First-principles data

PBE run on lithium manganese oxide LiMnO₂ (P2/c) finished: volume of the unit cell = 75.27 Å³, number of atoms in the cell = 8
r2SCAN run on niobium tungsten vanadium oxide Nb₂WVO₈ (Cmm2) (remark: not the ground state) finished: volume of the unit cell = 269.3 Å³, number of atoms in the cell = 24, volume per atom = 11.22 Å³
r2SCAN run on TiSi₂O₆ (C2/c) finished: volume of the unit cell = 419.0 Å³, number of formula units Z = 4
r²SCAN+D3(BJ) run on ScSb₃STe₅ (Pm) finished: volume of the unit cell = 310.8 Å³, number of formula units Z = 1
r²SCAN+rVV10 run on potassium magnesium phosphide KMgP (P4/nmm) finished: volume of the unit cell = 147.5 Å³, number of atoms in the cell = 6, volume per atom = 24.58 Å³
HSE06 run on calcium fluoride CaF₂ (Fm-3m) finished: volume of the unit cell = 163.5 Å³, number of formula units Z = 4
SevenNet-0 (machine-learned potential) run on lead tin sulfide PbSnS₂ (R-3m) finished: volume of the unit cell (hexagonal axes) = 312.9 Å³, number of formula units Z = 3
MACE-MPA-0 (machine-learned potential) run on tin aluminum carbide SnAl₂C (R-3m) finished: volume of the unit cell (hexagonal axes) = 194.4 Å³, number of formula units Z = 3, volume per atom = 16.20 Å³
PET-MAD-S 1.6 (machine-learned potential) run on Tl2CdGeTe4 (I-42m) finished: volume of the unit cell (16 atoms) = 525.2 Å³, volume per atom = 32.82 Å³
r²SCAN+U run on iron oxide Fe₃O₄ (Pmma) finished: volume of the unit cell = 154.1 Å³, number of formula units Z = 2
PBEsol run on hafnium palladium phosphide HfPd₂P₂ (P-3m1) finished: volume of the unit cell (5 atoms) = 79.90 Å³, volume per atom = 15.98 Å³
r2SCAN run on Cu₃TaTeSe₂S (Cm) finished: volume of the unit cell = 370.1 Å³, number of atoms in the cell = 16